DFT results

trigonal BaLaZn2Si2 [#164] by MACE-MPA-0 (machine-learned potential) => unit-cell volume (6 atoms) 149.4 Å³
monoclinic MgCdZn2O4 [#6] by MACE-MPA-0 (machine-learned potential) => unit-cell volume 214.1 Å³, number of formula units Z 2
cubic WFe4Rh [#216] by r2SCAN => unit-cell volume 299.5 Å³, number of formula units Z 4
wurtzite CdO [#186] by r2SCAN => unit-cell volume 65.88 Å³, number of formula units Z 2